First-principles data

| Compound | Symmetry | Theory | Result |
|---|---|---|---|
| Cu2SiSe3 | P21/c | r²SCAN | volume of the conventional unit cell (Z = 4) 497.8 Å³ |
| tetragonal GeIn2S2Te2 | No. 119 | GGA-PBEsol | volume of the conventional unit cell 345.3 Å³; number of formula units Z 2 |
| orthorhombic W2IrPt | No. 47 | vdW-DF-cx | volume of the conventional unit cell (Z = 1) 59.80 Å³ |
| MnCoLi2 | P4/mmm | PET-OMat-S (machine-learned potential) | volume of the conventional unit cell (4 atoms) 51.17 Å³; volume per atom 12.79 Å³ |
| monoclinic PdSnSe4 | No. 12 | HSE06+D3 | volume of the conventional unit cell (Z = 2) 277.5 Å³ |
| trigonal HfZrTiO6 | No. 156 | rVV10 | volume of the conventional unit cell 121.6 Å³; number of atoms in the cell 9; volume per atom 13.51 Å³ |
| rhombohedral RbPaS3 | No. 148 | HSEsol | volume of the conventional unit cell (hexagonal axes, 30 atoms) 935.1 Å³; volume per atom 31.17 Å³ |
| tetragonal YZrZnCd | No. 139 | PET-MAD-S 1.6 (machine-learned potential) | volume of the conventional unit cell 354.2 Å³; number of formula units Z 4 |
| B20 OsSi | - | GGA-PBEsol | volume of the conventional unit cell 107.1 Å³; number of formula units Z 4; volume per atom 13.39 Å³ |
| La2AgAu3Si4 | C222 | GGA-PBEsol | volume of the conventional unit cell 380.9 Å³; number of formula units Z 2; volume per atom 19.04 Å³ |
| hexagonal Mo3N | No. 187 | r2SCAN+SOC | volume of the conventional unit cell (4 atoms) 52.22 Å³ |
| Ca2PdV2O8 | P-1 | r2SCAN+rVV10 | volume of the conventional unit cell 172.5 Å³; number of atoms in the cell 13 |
| rhombohedral Cd7Se5Te2 | No. 160 | MACE-MPA-0 (machine-learned potential) | volume of the conventional unit cell (hexagonal axes) 1348 Å³; number of formula units Z 3 |
| tetragonal LiCu2VSe4 | No. 111 | PET-OMAD-S (machine-learned potential) | volume of the conventional unit cell 183.6 Å³; number of atoms in the cell 8 |
| monoclinic BaMoP2O8 | No. 12 | GGA-PBEsol | volume of the conventional unit cell 339.9 Å³; number of formula units Z 2 |
| monoclinic InGaAl2Se5S | No. 6 | PET-OMat-S (machine-learned potential) | volume of the conventional unit cell 272.0 Å³; number of atoms in the cell 10 |
| matlockite-type SrFCl | No. 129 | PW91 | volume of the conventional unit cell 121.4 Å³; number of formula units Z 2; volume per atom 20.23 Å³ |
| rhombohedral Si2O(PO4)2 | No. 166 | r²SCAN | volume of the conventional unit cell (hexagonal axes, Z = 3) 538.2 Å³ |
| orthorhombic CsRbMgCdP2 | No. 25 | MS-PBEl | volume of the conventional unit cell 180.3 Å³; number of formula units Z 1 |
| monoclinic BiAlS3 | No. 11 | PET-OMAD-S (machine-learned potential) | volume of the conventional unit cell (10 atoms) 229.1 Å³; volume per atom 22.91 Å³ |
| trigonal InBNP | No. 156 | MACE-MPA-0 (machine-learned potential) | volume of the conventional unit cell 56.85 Å³; number of atoms in the cell 4; volume per atom 14.21 Å³ |
| orthorhombic Cs2NaCrP2 | No. 72 | r2SCAN+rVV10 | volume of the conventional unit cell (24 atoms) 679.7 Å³ |
| monoclinic CoSn2I6 | No. 12 | r2SCAN+rVV10 | volume of the conventional unit cell 683.0 Å³; number of atoms in the cell 18 |
| tetragonal Ti5Co4Cu | No. 123 | r2SCAN+rVV10 | volume of the conventional unit cell 134.2 Å³; number of atoms in the cell 10 |
| WNi4Cu | F-43m | r2SCAN+SOC | volume of the conventional unit cell (Z = 4) 274.7 Å³ |
| cubic Nb6InGa | No. 200 | GGA-PBEsol | volume of the conventional unit cell 139.7 Å³; number of formula units Z 1 |
| rock-salt AgI | - | CHGNet 0.3.0 (machine-learned potential) | volume of the conventional unit cell 235.5 Å³; number of atoms in the cell 8 |
| AsSeS | P3121 | r²SCAN | volume of the conventional unit cell 541.4 Å³; number of atoms in the cell 18; volume per atom 30.08 Å³ |
| rhombohedral CdSn2Br6 | No. 166 | r2SCAN+rVV10 | volume of the conventional unit cell (hexagonal axes) 860.8 Å³; number of formula units Z 3 |
| trigonal HfZr2N3 | No. 164 | MACE-MPA-0 (machine-learned potential) | volume of the conventional unit cell (6 atoms) 72.30 Å³ |
| tetragonal Hg4SeTe3 | No. 115 | PET-MAD-S 1.6 (machine-learned potential) | volume of the conventional unit cell 272.6 Å³; number of formula units Z 1 |
| cubic U | No. 229 | GGA-PBEsol | volume of the conventional unit cell 38.32 Å³; number of atoms in the cell 2 |